{"compound": "Sc8Ag4Ga3Sn", "space_group": "Pm-3m", "system": "(100) surface", "method": "r2SCAN", "surface formation energy [J/m2]": 1.6}
{"compound": "hexagonal ZrNi2Si (zirconium nickel silicide)", "space_group": "P6_3/mmc", "system": "(10-10) slab, 10.2 Å thick film", "method": "HSE06", "remark": "doubtful: it includes the strain energy of another functional's geometry", "surface formation energy [J/m2]": 2.7}
{"compound": "Cs2PbSe2", "space_group": "P21/c", "system": "(110) surface", "method": "r²SCAN+rVV10", "surface formation energy [J/m2]": 0.2}
{"compound": "Sc2GeTe", "space_group": "R3m", "system": "(11-20) surface, 4.0 Å film", "method": "MS-B86bl", "remark": "doubtful: it includes the strain energy of another functional's geometry", "surface formation energy [J/m2]": 0.9}
{"compound": "LaAlO3", "space_group": "C2/c", "system": "(010) surface, 9.8 Å film", "method": "PBEsol", "surface formation energy [J/m2]": 1.1}
{"compound": "SrCaF4", "space_group": "P4/mmm", "system": "(100) surface", "method": "r2SCAN", "surface formation energy [J/m2]": 0.6}
{"compound": "monoclinic Y2FeC2 (yttrium iron carbide)", "space_group": "C2/m", "system": "(001) slab, 5.6 Å thick film", "method": "HSE12s", "remark": "doubtful: it includes the strain energy of another functional's geometry", "surface formation energy [J/m2]": 1.6}
{"compound": "PdSe2", "space_group": "C2/c", "system": "(100) surface", "method": "r2SCAN", "surface formation energy [J/m2]": 0.6}
{"compound": "K2AgVS4", "space_group": "Fddd", "system": "(010) surface, 16.1 Å film", "method": "HISS", "remark": "doubtful: it includes the strain energy of another functional's geometry", "surface formation energy [J/m2]": 0.2}
{"compound": "orthorhombic intermetallic Sr2MgBi2(100) surface", "space_group": "Cmc2_1", "system": "9.7 Å thick film", "method": "PET-MAD-S 1.6 (machine-learned potential)", "surface formation energy [J/m2]": 0.8}
{"compound": "monoclinic AlCdNaS4Sr(101) surface", "space_group": "Pc", "method": "r2SCAN", "surface formation energy [J/m2]": 0.4}
{"compound": "hexagonal Li9La2As5 (lithium lanthanum arsenide)", "space_group": "P6_3mc", "system": "(10-12) slab", "method": "r2SCAN", "remark": "perhaps lowered by a distortion", "surface formation energy [J/m2]": 0.8}